cubic CdMgGa₄O₈ (#216) by PBEsol → unit-cell volume 616.6 Å³, number of formula units Z 4